Computed values

| compound | space group | method | result |
|---|---|---|---|
| berlinite (AlPO4) | P3121 | r2SCAN meta-GGA | unit cell volume (18 atoms) 232.9 Å³ |
| BeHCl | Cmc21, orthorhombic | HSE06+D3 | conventional cell volume 167.0 Å³; number of formula units Z 4 |
| ordered GaTe0.25Se0.75 | Cm, monoclinic | SevenNet-0+D3(BJ) (machine-learned potential) | cell volume V 831.7 Å³; number of atoms in the cell 32 |
| Al3InN4 | Pmmm, orthorhombic | MACE-MPA-0 (machine-learned potential) | unit cell volume 77.72 Å³; number of formula units Z 1 |
| NbO(SeO3)F | P21/c, monoclinic | r2SCAN+rVV10 | volume of the conventional unit cell 399.3 Å³; number of formula units Z 4; volume per atom 14.26 Å³ |
| SrCa3Al2Ge2O12 | Pm, monoclinic | r2SCAN+rVV10 | volume of the conventional unit cell 208.6 Å³; number of atoms in the cell 20 |
| NaLaHfNbO6 | F-43m, cubic | SevenNet-0 (machine-learned potential) | volume of the conventional unit cell (40 atoms) 543.0 Å³; volume per atom 13.58 Å³ |
| VIrSi2 | Pmc21 | GGA-PBEsol | volume of the conventional unit cell (Z = 2) 106.0 Å³; volume per atom 13.25 Å³ |
| C8H4K2O4 | P21/c, monoclinic | r2SCAN+rVV10 | cell volume (36 atoms) 421.6 Å³; volume per atom 11.71 Å³ |
| 4H-Ge | P63/mmc, hexagonal | GGA-PBE | conventional cell volume (8 atoms) 192.1 Å³ |
| CsTl2NbSe4 | I-42m, tetragonal | GGA-PBEsol | cell volume (16 atoms) 520.7 Å³; volume per atom 32.55 Å³ |
| InGa4Sb5 | Imm2 | HSE06 hybrid DFT | unit cell volume 601.7 Å³; number of formula units Z 2; volume per atom 30.09 Å³ |
| MnOsAs | P-62m, hexagonal | r2SCAN meta-GGA | unit cell volume 134.7 Å³; number of formula units Z 3 |
| C28H32CdO9 | C2 | r2SCAN+D3(BJ) | volume of the conventional unit cell (140 atoms) 1270 Å³; volume per atom 9.068 Å³ |
| Zr5TcZn4 | P4/mmm, tetragonal | r2SCAN meta-GGA | conventional cell volume (10 atoms) 182.7 Å³ |
| NiC2N2SeS | Cm, monoclinic | r2SCAN+rVV10 | volume of the unit cell (14 atoms) 230.5 Å³ |
| Cs2CdF4 | I4/mmm, tetragonal | PBE+D3(BJ) | unit cell volume 299.4 Å³; number of atoms in the cell 14 |
| ThTiBr4Cl4 | I-4, tetragonal | r2SCAN+rVV10 | unit cell volume (Z = 2) 621.6 Å³; volume per atom 31.08 Å³ |
| Gd2Pd5Se2S6 | C222, orthorhombic | r2SCAN meta-GGA | unit cell volume (Z = 2) 605.4 Å³ |
| wurtzite GaN | - | LAK | cell volume V 47.11 Å³; number of atoms in the cell 4 |
| In4AlGaP2Sb4 | P1 | PET-OMat-S (machine-learned potential) | cell volume V 367.8 Å³; number of atoms in the cell 12 |
| Hf4InPC2 | P-6m2, hexagonal | r2SCAN meta-GGA | cell volume (8 atoms) 131.3 Å³; volume per atom 16.41 Å³ |
| In4P2AsSb | P3m1, trigonal | PET-OMat-S (machine-learned potential) | volume of the conventional unit cell 237.3 Å³; number of formula units Z 1 |
| Th5Sn3 | P63/mcm | SevenNet-l3i5 (machine-learned potential) | conventional cell volume 497.5 Å³; number of formula units Z 2 |
| Ga4Al3Sb2As5 | Imm2, orthorhombic | r2SCAN meta-GGA | conventional cell volume (Z = 2) 686.6 Å³; volume per atom 24.52 Å³ |
| ZrSnS2Se2 | Pm, monoclinic | rev-vdW-DF2 | unit cell volume 151.5 Å³; number of formula units Z 1; volume per atom 25.25 Å³ |
| Sr3Pm2UP6 | C2/m, monoclinic | r2SCAN+rVV10 | conventional cell volume (Z = 2) 625.7 Å³ |
| NaAlF4 | Cmcm, orthorhombic | PBE0 | unit cell volume (24 atoms) 288.2 Å³ |
| CsAsO2 | Cc, monoclinic | r2SCAN+rVV10 | volume of the conventional unit cell (Z = 4) 350.1 Å³ |
| FePd2Au3 | P-1, triclinic | r2SCAN meta-GGA | conventional cell volume 190.6 Å³; number of formula units Z 2 |
| SrAc2SeF6 | P-3m1, trigonal | r2SCANh | cell volume 178.9 Å³; number of formula units Z 1 |
| ordered AgTe0.5S0.5 | Cmc21, orthorhombic | HSE06 hybrid DFT | cell volume V 409.0 Å³; number of atoms in the cell 16 |